MACE-MPA-0 (machine-learned potential) predicts that In₃Cu₅O₄ (space group Cm) has a volume of the unit cell of 393.2 Å³ and a number of atoms in the cell of 24.